Computed values

We ran DFT (r2SCAN) on SnSe in Pm-3m, cubic (lattice fixed to that of PbSe) and found that its electronic DOS in a window of about ±0.2 eV centered on the Fermi energy is 0.444 states/eV per atom and its mean carrier speed at the Fermi energy is 5.628 10⁵ m/s.
When IrCo3 in P-6m2, hexagonal is calculated with DFT (r2SCAN), the electronic DOS in a window of about ±0.2 eV centered on the Fermi energy is 0.817 states/eV per atom, the spin polarisation of the electronic states near the Fermi level is -43.08 % and the largest atomic spin magnetic moment is 2.042 μ_B.
When EuMg2Ag4 in I4/mmm, tetragonal is calculated with hybrid DFT (HSE06), the electronic DOS in a window of about ±0.2 eV centered on the Fermi energy is 0.226 states/eV per atom, the spin polarisation of the electronic states near the Fermi level is 8.41 % and the largest atomic spin magnetic moment is 6.717 μ_B.
We ran HSE12s on HfMoS3Te in P3m1 and found that its electronic DOS in a window of about ±0.2 eV centered on the Fermi energy is 0.372 states/eV per atom.
When the (110) surface of TiTa2NbC4 in P4mm (11.0 Å film) is calculated with DFT (PBEsol), the electronic DOS in a window of about ±0.2 eV centered on the Fermi energy is 0.373 states/eV per atom.
When Na2CoO2 in R-3m, rhombohedral is calculated with DFT (PBEsol) (remark: doubtful: two programs disagree under PBEsol), the electronic DOS in a window of about ±0.2 eV centered on the Fermi energy is 0.913 states/eV per atom and the spin polarisation of the electronic states near the Fermi level is -60.39 %.
We ran DFT (r2SCAN) on NiCuSb2 in P-3m1, trigonal ((11-20) plane strained biaxially by +1%) and found that its electronic DOS in a window of about ±0.2 eV centered on the Fermi energy is 0.359 states/eV per atom, its mean carrier speed at the Fermi energy is 7.645 10⁵ m/s, its strain energy per atom is 1.795 meV/atom and its average in-plane stress (σxx + σyy)/2 (tensile > 0) is 1.529 GPa.
We ran DFT (PBEsol) on CaScGe2 in Amm2, orthorhombic and found that its electronic DOS in a window of about ±0.2 eV centered on the Fermi energy is 0.601 states/eV per atom, its mean carrier speed at the Fermi energy is 3.635 10⁵ m/s, its G_VRH is 47.49 GPa, its E_Hill is 116.2 GPa, its direction-averaged Drude plasma frequency is 3.393 eV and its product of resistivity and electron mean free path, averaged over directions is 17.51 10⁻¹⁶ Ω m².
We ran r2SCAN-L on fluorite-type CoSi2 in Fm-3m, cubic (under uniaxial strain of -3% in the [111] direction, other dimensions fixed) and found that its electronic DOS in a window of about ±0.2 eV centered on the Fermi energy is 0.334 states/eV per atom, its mean carrier speed at the Fermi energy is 7.472 10⁵ m/s, its strain energy per atom is 12.90 meV/atom and its stress along the uniaxial loading direction (positive for tension) is -10.44 GPa.
When a (100)-oriented surface of CrP2 in C2/m, monoclinic (17.6 Å thick film) is calculated with MS1, the electronic DOS in a window of about ±0.2 eV centered on the Fermi energy is 0.281 states/eV per atom.
When Pb5C4Ge in I-4m2, tetragonal ((001) plane strained biaxially by +1%) is calculated with DFT (r2SCAN), the electronic DOS in a window of about ±0.2 eV centered on the Fermi energy is 0.151 states/eV per atom, the strain energy per atom is 1.495 meV/atom and the average in-plane stress (σxx + σyy)/2 (tensile > 0) is 1.114 GPa.
We ran DFT (r2SCAN) on IrRhGe4 in P4/mmm, tetragonal (lattice fixed to that of IrRhSn4) and found that its electronic DOS in a window of about ±0.2 eV centered on the Fermi energy is 0.480 states/eV per atom.
We ran DFT (LDA) on a (0001)-oriented surface of MgCu2Zn4 in R-3m, rhombohedral (6.2 Å thick film) (remark: doubtful) and found that its electronic DOS in a window of about ±0.2 eV centered on the Fermi energy is 0.373 states/eV per atom.
When RuNi3Al4 in P4/mmm is calculated with DFT (PBEsol), the electronic DOS in a window of about ±0.2 eV centered on the Fermi energy is 0.467 states/eV per atom, the G_VRH is 80.48 GPa, the E_Hill is 210.7 GPa, the C11 is 321.5 GPa, the C12 is 66.47 GPa and the C13 is 161.0 GPa.
When Y2GaC in R-3m, rhombohedral is calculated with LDA (VWN), the electronic DOS in a window of about ±0.2 eV centered on the Fermi energy is 0.889 states/eV per atom and the mean carrier speed at the Fermi energy is 2.917 10⁵ m/s.